Simulation summary

[DFT (r2SCAN)] La3Y2ScO9 (space group Cm), Zr-for-Y substitution (Zr_{Y}) (site 2 of 2), 1 in 4: net spin moment of the cell = 1 μB, largest spin moment on one atom = 0.054 μB
[DFT-PBEsol] orthorhombic AgAlO2, Ni-for-Al substitution (Ni_{Al}), 1 in 8: net spin moment of the cell = 3 μB, largest spin moment on one atom = 1.778 μB
[DFT-PBEsol] BaZnCO3F2 (space group P63/m), B substituting for C, 16.7% B: net spin moment of the cell = 1 μB, largest spin moment on one atom = 0.163 μB
[BEEF-vdW] CuZrBr6 (space group C2), neutral H interstitial defect (H_{i}), 32-atom cell (remark: doubtful: the moment doesn't fit the electron count, so bands are partly filled on this k-mesh): net spin moment of the cell = 2.728 μB, largest spin moment on one atom = 0.393 μB
[BLYP] CsPb2F5 (space group I4/mmm), neutral F vacancy (V_{F}) (2-fold site), 32-atom cell: net spin moment of the cell = 1 μB, largest spin moment on one atom = 0.370 μB
[WC] MgBi2O6 (space group P42/mnm), Co substituting for Mg, 1 in 4 (remark: doubtful: the moment doesn't fit the electron count, so bands are partly filled on this k-mesh): net spin moment of the cell = 3.459 μB, largest spin moment on one atom = 2.633 μB
[DFT (r2SCAN)] Mg6CoSn2 (space group P-62m), neutral Sn antisite on the Mg site (Sn_{Mg}) (13-fold site), 27-atom cell (remark: doubtful): net spin moment of the cell = 2.358 μB
[DFT-PBEsol] Si6C5Ge (space group C222), neutral Si vacancy (4-fold site), 48-atom cell (remark: doubtful: the cell isn't fully relaxed): net spin moment of the cell = 0.433 μB, largest spin moment on one atom = 0.177 μB
[r²SCAN+D3(BJ)] ZrVI6 (space group P-31m), neutral Ar interstitial defect (Ar_{i}), 24-atom cell (remark: not the ground state): net spin moment of the cell = 9 μB, largest spin moment on one atom = 2.610 μB
[SOGGA11] MnI4 (space group P-1), neutral I vacancy (V_{I}) (1-fold site), 30-atom cell: net spin moment of the cell = 19 μB, largest spin moment on one atom = 3.682 μB
[DFT-PBEsol] LiCaN (space group P42/mmc), neutral H interstitial defect (H_{i}), 24-atom cell (remark: doubtful): net spin moment of the cell = 0.183 μB, largest spin moment on one atom = 0.004 μB
[HISS] In2Ga3P4Sb (space group P1), neutral In vacancy (site 1 of 2), 30-atom cell (remark: doubtful): net spin moment of the cell = 1 μB
[hybrid DFT (HSE06)] orthorhombic La2CoO4 (space group Cmce), P-for-O substitution (P_{O}) (6-fold site), 1 in 16 (remark: doubtful): net spin moment of the cell = 9 μB
[SOGGA] Zn2SiO5 (space group Cm), Al-for-Zn substitution (Al_{Zn}), 1 in 8: net spin moment of the cell = 1.001 μB, largest spin moment on one atom = 0.530 μB